{"compound": "MnNi6Ge", "space_group": "Fm-3m", "method": "r²SCAN", "volume [Å³ per atom]": 11}
{"compound": "Rb2K3WO6", "space_group": "C2/m, No. 12", "method": "HSE06", "calculated band gap E_g [eV]": 0.7}
{"compound": "MnIn2Se2S2", "space_group": "R3m, No. 160", "method": "r²SCAN+rVV10", "stiffness coefficient c11 [GPa]": 87.1, "stiffness coefficient c12 [GPa]": 48.6, "stiffness coefficient c13 [GPa]": 42.9, "stiffness coefficient c33 [GPa]": 50.5, "stiffness coefficient c44 [GPa]": 13.9, "stiffness coefficient c14 [GPa]": -5.2}
{"compound": "Ag2Cu2TiS4", "space_group": "I-42m, No. 121", "system": "holes", "method": "HSE06+SOC", "largest ratio of power factor to scattering time at 300 K with a thermopower of at least 100 μV/K in magnitude [×10¹⁰ W/(m K² s)]": 14}
{"compound": "Ba3YRu2O9", "space_group": "P-3m1, No. 164", "system": "99Ru Mössbauer spectrum", "method": "r²SCAN", "Ru Mössbauer isomer shift with respect to ruthenium metal [mm/s]": -0.14, "e²qQ for Ru [mm/s]": -0.08, "zz component of the Ru electric-field-gradient tensor in its principal axis system [×10²¹ V/m²]": -1.09, "asymmetry parameter of the electric field gradient at Ru": 0.00}
{"compound": "Nb2Mn4Al3C3", "space_group": "C2/c", "method": "r²SCAN", "average QTAIM atomic volume of Nb [Å³]": 14.2, "average QTAIM atomic volume of Mn [Å³]": 12.1, "average QTAIM atomic volume of Al [Å³]": 12.5, "average QTAIM atomic volume of C [Å³]": 9.9}
{"compound": "RbMg2Cd2Sb3", "space_group": "P-4m2, No. 115", "method": "r²SCAN+rVV10 shifted to the HSE06 gap", "calculated optical absorption onset relative to E_g [eV]": 0.56, "direct absorption edge (α = 10 μm⁻¹) [eV]": 2.13, "direct absorption coefficient at 589 nm [per μm]": 8.6, "photovoltaic efficiency limit of a 0.5 μm film from direct optical transitions [%]": 19.5}
{"compound": "C3H12F3N", "space_group": "Pnma, No. 62", "method": "r²SCAN+rVV10", "calculated band gap E_g [eV]": 8.1}
{"compound": "Na4Pd(PO4)2", "space_group": "C2/m, No. 12", "method": "r²SCAN", "zz component of the P electric-field-gradient tensor in its principal axis system [×10²¹ V/m²]": 3.48, "asymmetry parameter of the electric field gradient at P": 0.69}
{"compound": "Au3SnSb", "space_group": "P21/m", "method": "r²SCAN+rVV10", "color coordinate L*": 78, "CIELAB a*": 2, "b* value": -2, "metric chroma C*_ab": 3}
{"compound": "MgAg3Zn3", "space_group": "P63/m", "method": "r²SCAN", "zz component of the Zn electric-field-gradient tensor in its principal axis system [×10²¹ V/m²]": -1.00, "asymmetry parameter of the electric field gradient at Zn": 0.41, "modulus of the zinc nuclear quadrupole coupling e²Qq/h [MHz]": 2.95, "maximum zinc nuclear quadrupole resonance (NQR) frequency [MHz]": 0.859}
{"compound": "Ti6Co5", "space_group": "Cmmm, No. 65", "method": "r²SCAN", "calculated band gap E_g [eV]": 0.0}
{"compound": "Ni8Si2Sb", "space_group": "C2/m, No. 12", "system": "121Sb Mössbauer spectrum", "method": "r²SCAN", "Sb Mössbauer shift δ (w.r.t. InSb) [mm/s]": 2.99, "e²qQ for Sb [mm/s]": -7.53, "zz component of the Sb electric-field-gradient tensor in its principal axis system [×10²¹ V/m²]": 17.2, "asymmetry parameter of the electric field gradient at Sb": 0.42}
{"compound": "HgS", "space_group": "Pmmn, No. 59", "method": "r²SCAN+rVV10", "n(Hg 5d) per atom summed over filled states": 9.9, "normalized first moment of the occupied Hg 5d projected density of states about the VBM [eV]": -6.63, "n(S 3p) per atom summed over filled states": 5.0, "normalized first moment of the occupied S 3p projected density of states about the VBM [eV]": -2.64}
{"compound": "Ag3AsSe4", "space_group": "I-42m, No. 121", "system": "electrons", "method": "HSE06+SOC", "S at carrier concentration 1e+18 cm⁻³ and T = 300 K [μV K⁻¹]": -199, "S at carrier concentration 1e+19 cm⁻³ and T = 300 K [μV K⁻¹]": -65, "S at carrier concentration 1e+20 cm⁻³ and T = 300 K [μV K⁻¹]": -52}
{"compound": "C4H8ClN", "space_group": "P2_1/c, No. 14", "method": "r²SCAN+rVV10", "m*_DOS (electrons) [mₑ]": 5.9, "300 K effective density of conduction-band states N_C [cm^-3]": 3.6e+20, "energy distance from the lowest conduction band to the next [eV]": 0.00, "m_h* [mₑ]": 7.9, "hole DOS effective mass [mₑ]": 9.5, "300 K effective density of valence-band states N_V [cm^-3]": 7.3e+20}
{"compound": "Ge5Si11", "space_group": "P1, No. 1", "method": "HSE06", "magnetic moment [Bohr magnetons per atom]": 0.0}
{"compound": "Na2BeF4", "space_group": "P2_1/c, No. 14", "system": "at 300 K", "method": "r²SCAN", "lattice thermal conductivity [W/m·K]": 1.3, "monoisotopic lattice thermal conductivity [W/m·K]": 1.3, "κ_lat (grain size 100 nm) [W/m·K]": 1.2, "thermal diffusivity of the lattice [mm²/s]": 0.49, "C_V [MJ/(m³ K)]": 2.73, "heat-capacity-weighted mean anharmonic linewidth relative to frequency (%)": 7.0}
{"compound": "TaSeO5", "space_group": "P1, No. 1", "method": "r²SCAN shifted to the HSE06 gap", "refractive index n for 589 nm light polarised at 33° to the c axis": 1.85, "RI at 589 nm (vibration direction 22° from a)": 1.91, "refractive index n for 589 nm light polarised at 63° to the c axis": 1.97}
{"compound": "Ba4SrSn5O15", "space_group": "P4/mmm, No. 123", "method": "r²SCAN+SOC", "intrinsic conductivity normalised by the relaxation time τ at 900 K [×10¹⁸ per Ω m s]": 0.00047}
{"compound": "BaAu2AlSe4", "space_group": "I222, No. 23", "method": "r²SCAN+rVV10", "C_abs/V of a small sphere in water (400–700 nm) [μm²/μm³]": 7.1, "C_abs/V of a small sphere in water (700–1350 nm) [μm²/μm³]": 7.8}
{"compound": "MgCd3Te4", "space_group": "I-42m", "system": "at 300 K", "method": "r²SCAN+rVV10", "lattice thermal conductivity [W/m·K]": 4.0, "monoisotopic lattice thermal conductivity [W/m·K]": 4.0, "κ_lat (grain size 100 nm) [W/m·K]": 1.8, "thermal diffusivity of the lattice [mm²/s]": 3.4, "C_V [MJ/(m³ K)]": 1.17, "heat-capacity-weighted mean anharmonic linewidth relative to frequency (%)": 1.9}
{"compound": "MgAg4Sb2", "space_group": "R-3m", "method": "r²SCAN", "color coordinate L*": 80, "CIELAB a*": 0.00, "b* value": -3, "metric chroma C*_ab": 3}
{"compound": "KPaTe2Cl", "space_group": "P2_1/m, No. 11", "method": "r²SCAN+rVV10", "calculated band gap E_g [eV]": 0.8}
{"compound": "KDyS2", "space_group": "R-3m", "system": "K on Dy's site", "method": "r²SCAN+rVV10 with HSE06 band edges", "remark": "further charges may be stable", "ZPL energy for electron capture by the -1 charge state [eV]": 2.26, "Franck-Condon shift d_FC for capture of an electron by a center of charge -1 [eV]": 0.53, "average phonon energy for electron capture in charge state -1 [meV]": 23, "Huang–Rhys factor S (lower bound, electron capture, q = -1)": 23.3, "configuration-coordinate crossing-point barrier for electron capture by the -1 charge state [eV]": 1.41, "emission peak energy for radiative electron capture in charge state -1 [eV]": 1.73}
{"compound": "zinc-blende ZnS", "space_group": "F-43m, No. 216", "system": "N_S defect, in the growth that favours it most", "method": "r²SCAN with HSE06 band edges", "remark": "further charges may be stable", "ΔH_f (E_F = E_VBM + E_g/2) [eV]": 1.57}
{"compound": "quadruple perovskite BiMn7O12", "space_group": "Cm, No. 8", "method": "r²SCAN", "N(E_F) including spin-orbit coupling [per eV per atom]": 0.16}
{"compound": "K2PtC6N6", "space_group": "P-31m, No. 162", "method": "sX-LDA", "calculated band gap E_g [eV]": 6.9}
{"compound": "wurtzite AlSb", "system": "V_Al defect", "method": "HSE06", "remark": "further charges may be stable", "(-/2-) double acceptor level above the valence band [eV]": 0.63, "(-/2-) double acceptor level below the conduction band [eV]": 1.01, "(2-/3-) triple acceptor level above the valence band [eV]": 1.02, "(2-/3-) triple acceptor level below the conduction band [eV]": 0.62}
{"compound": "Mg2AlTaN4", "space_group": "Pmn2_1, No. 31", "system": "at 300 K", "method": "r²SCAN", "κ_ph ∥ a [W/m·K]": 53, "phonon thermal conductivity along b [W/m·K]": 42, "phonon thermal conductivity parallel to c [W/m·K]": 49}
{"compound": "YSc(AsO4)2", "space_group": "I-4m2", "system": "at 600 K", "method": "r²SCAN", "a-axis lattice thermal conductivity of a single 100 nm grain [W/m·K]": 2.9, "lattice thermal conductivity along the b axis within a single 100 nm grain [W/m·K]": 2.9, "lattice thermal conductivity along the c axis within a single 100 nm grain [W/m·K]": 3.7}
{"compound": "Hf3Co2Ni2Si5", "space_group": "Pmm2", "system": "neutral Hf vacancy (site 2 of 2), 24-atom cell", "method": "HSEsol", "mean density of states in a window of roughly ±0.4 eV centred on E_F [states/eV per atom]": 0.321, "spin polarization near the Fermi level [%]": 1.63, "net μ_spin per cell [Bohr magnetons]": 2.955, "largest on-site spin moment [Bohr magnetons]": 1.845}